Q: What does r²SCAN + SOC give for CuScHfSe4 (copper scandium hafnium selenide) (#74) (remark: The undoped crystal's own electrons and holes change the coefficient by 10 μV/K or more up to 10¹⁹ per cm³ at 300 K, up to 10²⁰ at 600 K and up to 10²⁰ at 900 K, and the second set's often at heavier doping and lower temperature too. Those values, of which some even have their sign reversed, hang on the gap, and on giving electrons and holes the same relaxation time. r2SCAN usually makes a gap too narrow. HSE06 gives these bands a gap of 0.47 eV)?
A: The undoped a-axis Seebeck coefficient at 300 K is 28 μV K⁻¹, the undoped a-axis Seebeck coefficient at 600 K is 10 μV K⁻¹, the undoped a-axis Seebeck coefficient at 900 K is -4 μV K⁻¹, the Seebeck coefficient Sb of the undoped material at 300 K is -58 μV K⁻¹, the Seebeck coefficient Sb of the undoped material at 600 K is -31 μV K⁻¹ and the Seebeck coefficient Sb of the undoped material at 900 K is -19 μV K⁻¹.

Task: estimate the r²SCAN result for TbIrSi3 (terbium iridium silicide) (#107).
Answer: worst-axis resistivity scaling figure of merit ρ0 × λ 20.7 ×10⁻¹⁶ Ω m²

Task: estimate the GGA-PBEsol result for Hf2Ni3CuGa2 intermetallic (#156) (+1.5% strain along the [0001] axis, no transverse cell relaxation).
Answer: average DOS within approximately ±0.2 eV of the Fermi level 0.461 states/eV per atom, strain energy 2.691 meV per atom and uniaxial stress (+ tensile, − compressive) 4.079 GPa

Q: What does r²SCAN give for La4AuIn12 intermetallic (#229)?
A: The atomic volume is 26.4 Å3/atom.

Q: What does r²SCAN give for Ti5Mo intermetallic (#2)?
A: The plasma frequency is 3.11 eV, the vF,rms is 2.40 ×10⁵ m/s, the electrical resistivity times electron MFP is 13.1 ×10⁻¹⁶ Ω m², the smallest principal plasma frequency is 2.41 eV, the Drude plasma energy (maximum over directions) is 3.63 eV and the ρ0λ along the best axis is 9.75 ×10⁻¹⁶ Ω m².

Q: What does r²SCAN+rVV10 give for SnP2O6F2 (P-3) (at 600 K)?
A: The wavenumber below which modes carry 50% of the heat in a polycrystal with 100 nm grains is 64 cm⁻¹ and the wavenumber below which modes carry 90% of the heat in a polycrystal with 100 nm grains is 220 cm⁻¹.

Task: estimate the r²SCAN+U result for Ba2YV2F11 (P32).
Answer: distance to the convex hull 83 meV per atom and density 4.71 g/cm3

Q: What does r²SCAN+rVV10 give for MgIn2SnAs4 (magnesium indium tin arsenide) (#121)?
A: The VB1–VB2 splitting is 0.00 eV.

Q: What does r²SCAN give for the (130) surface plane of Nb3GaC (niobium gallium carbide) (#63)?
A: The surface energy is 2.18 J/m2.

Q: What does WC give for Ag3Al intermetallic (#25) (at the lattice parameters of Ag3In) (remark: doubtful: the k-mesh, or the interpolation on it, may be too coarse)?
A: The average DOS within approximately ±0.2 eV of the Fermi level is 0.316 states/eV per atom.

Q: What does r²SCAN+rVV10 give for AgYTeS (#166)?
A: The root-mean-square displacement of Ag along one axis at 0 K is 0.051 Å, the root-mean-square displacement of Y along one axis at 0 K is 0.042 Å, the root-mean-square displacement of Te along one axis at 0 K is 0.040 Å and the root-mean-square displacement of S along one axis at 0 K is 0.051 Å.

Q: What does r²SCAN shifted to the HSE06 gap give for RbCuSb2Se4·H2O (#62)?
A: The static index of refraction (electronic only) is 3.13, the electronic contribution to the dielectric constant is 9.82, the RI at 589 nm is 3.86, the birefringence Δn at long wavelengths is 0.562, the optical birefringence at 589 nm is 1.209 and the photon energy at which the direct absorption coefficient reaches 1 μm⁻¹ is 1.42 eV.

Q: What does r²SCAN+rVV10 give for Ba2TeS (#160)?
A: The shortest Ba–S distance is 3.22 Å and the shortest Ba–Te distance is 3.46 Å.

Q: What does r²SCAN+rVV10 give for C28H26CuN4O6 (P-1)?
A: The magnetic moment is 0.02 μB/atom.

Task: estimate the r²SCAN+U+rVV10 result for CsK2MnCl5 (cesium potassium manganese chloride) (#140).
Answer: Cl 3p PDOS per atom integrated over occupied states 5.7 and band center ε_3p − E_VBM of occupied Cl states -1.60 eV

Task: estimate the r²SCAN+U result for CaNpZrO6 (calcium neptunium zirconium oxide) (#163).
Answer: magnetic moment 0.11 μB/atom

Q: What does r²SCAN+rVV10 give for Cmcm aluminum titanate (010) with a Pm-3m scandium trialuminide (110) overlayer?
A: The minimum interfacial distance is 1.82 Å and the interfacial dipole is -1.14 eV.

Task: estimate the GGA-PBEsol result for HgAcO6I (#149) (-1.5% isotropic strain within the (0001) plane).
Answer: lowest ω_opt(Γ) (< 0 if imaginary) -37.47 cm⁻¹, orientationally averaged electronic relative permittivity εr,∞ 4.217, n_avg (long-wavelength limit, mean over directions) 2.053 and linear birefringence (e-ray index minus o-ray index) -0.128

Task: estimate the SevenNet-0 (machine-learned potential) result for Mg3N2 (magnesium nitride) (#194) (-1.5% isotropic strain within the (0001) plane).
Answer: lowest ω_opt(Γ) (< 0 if imaginary) 121.6 cm⁻¹

Q: What does r²SCAN give for SrCa2 (Cmcm)?
A: The shortest Ca–Ca bond length is 4.02 Å and the shortest Sr–Ca distance is 4.05 Å.

Task: estimate the r²SCAN result for Y3Pd intermetallic (#63).
Answer: magnetic moment 0.00 μB/atom

Task: estimate the r²SCAN result for InAcO2Se (#11).
Answer: n-type DOS effective mass 0.34 m0, effective density of states for electrons at T = 300 K 4.9e+18 per cm³, energy difference between the first and second conduction bands 1.37 eV, valence-band hole effective mass 1.5 m0, hole DOS effective mass 3.1 m0 and effective valence band density of states (300 K) 1.4e+20 per cm³

Q: What does r²SCAN give for Zr6GaSb2 (zirconium gallium antimonide) (#189) (remark: metallic, and in good metals electrons carry most of the heat)?
A: The Pugh's ratio B/G is 1.87, the vl is 5.28 km/s, the transverse sound velocity is 2.95 km/s, the average sound velocity is 3.28 km/s, the θD is 349 K and the minimum phonon thermal conductivity is 0.79 W m⁻¹ K⁻¹.

Task: estimate the r²SCAN+rVV10 with HSE06 band edges result for a fluorine atom occupying a selenium lattice site in Cd2TeSe (#115).
Answer: charge-state transition level (+/−) referenced to the VBM 1.23 eV and charge-state transition level (+/−) under the CBM 0.12 eV

Q: What does GGA-PBEsol give for SrCaMgAs2 (strontium calcium magnesium arsenide) (#36) (remark: doubtful)?
A: The orientationally averaged electronic relative permittivity εr,∞ is 9.257 and the n_avg (long-wavelength limit, mean over directions) is 3.042.

Q: What does r²SCAN+rVV10 give for P63/mmc AuSn(10-10) on I-42d ZnSiAs2(100)?
A: The minimum interfacial distance is 2.56 Å and the interfacial dipole is -0.54 eV.

Q: What does r²SCAN+rVV10 give for R-3c aluminum fluoride (10-14) with a Pm-3m cesium bromide (110) overlayer?
A: The work of separation per unit area is 0.434 J/m2, the minimum interfacial distance is 2.45 Å and the interfacial dipole is -1.72 eV.

Q: What does r²SCAN give for RaPt2S4 (P21/m)?
A: The electric field gradient (EFG) Vzz at radium nuclei is -6.68 ×10²¹ V/m² and the Ra-site field-gradient asymmetry parameter is 0.04.

Q: What does r²SCAN give for TmZnAl intermetallic (#194)?
A: The reflectance dip wavelength is 480 nm and the reflectance at the dip minimum is 32 %.

Q: What does r²SCAN+U give for MgTi11O20 (magnesium titanium oxide) (#6)?
A: The magnetic moment is 0.03 μB/atom.

Q: What does HISS give for CaZr2TeO8 (Cmmm)?
A: The lowest ω_opt(Γ) (< 0 if imaginary) is 116.7 cm⁻¹.

Q: What does r²SCAN give for Cu2Ge2As3P (C2)?
A: The bulk elastic modulus is 79 GPa.